Simulation summary

TlSe2F9 (P-1); r2SCAN+rVV10; cell volume V: 364.1 Å³; number of formula units Z: 2